Computed values

3R-NbS2 in R3m was studied in PBEsol+DMFT, where its maximum dynamically screened moment of a d shell in the paramagnetic state equals 0.256 Bohr magnetons, its instantaneous d-shell moment (maximum over sites) equals 1.688 Bohr magnetons and its mass enhancement factor equals 1.191. Within PBEsol+DMFT, Na2CuSbS4 in Amm2 is found to have a maximum dynamically screened moment of a d shell in the paramagnetic state of 0.062 Bohr magnetons, an instantaneous d-shell moment (maximum over sites) of 0.422 Bohr magnetons and a mass enhancement factor of 1.022. Within PBEsol+DMFT, LiTiPtGa in F-43m (at the lattice parameters of LiZrPtGa) is found to have a maximum dynamically screened moment of a d shell in the paramagnetic state of 0.000 Bohr magnetons and an instantaneous d-shell moment (maximum over sites) of 1.628 Bohr magnetons. Ta6VCr2Co3 in Immm was studied in PBEsol+DMFT, where its maximum dynamically screened moment of a d shell in the paramagnetic state equals 0.580 Bohr magnetons, its instantaneous d-shell moment (maximum over sites) equals 1.784 Bohr magnetons and its mass enhancement factor equals 1.642. Within PBEsol+DMFT, CoPtSe4 in P2/m is found to have a maximum dynamically screened moment of a d shell in the paramagnetic state of 0.054 Bohr magnetons, an instantaneous d-shell moment (maximum over sites) of 1.340 Bohr magnetons and a mass enhancement factor of 1.122. CdCrRh4Ga2 in P4/mmm was studied in PBEsol+DMFT, where its maximum dynamically screened moment of a d shell in the paramagnetic state equals 3.237 Bohr magnetons and its instantaneous d-shell moment (maximum over sites) equals 3.513 Bohr magnetons. Within PBEsol+DMFT, a neutral Ni monovacancy in CoNi2Zn in I4/mmm (32 atoms per supercell) is found to have a maximum dynamically screened moment of a d shell in the paramagnetic state of 1.119 Bohr magnetons and an instantaneous d-shell moment (maximum over sites) of 1.635 Bohr magnetons. MgPtNiIn in F-43m (under an applied pressure of 4 GPa) was studied in PBEsol+DMFT, where its maximum dynamically screened moment of a d shell in the paramagnetic state equals 0.121 Bohr magnetons, its instantaneous d-shell moment (maximum over sites) equals 0.917 Bohr magnetons and its mass enhancement factor equals 1.272.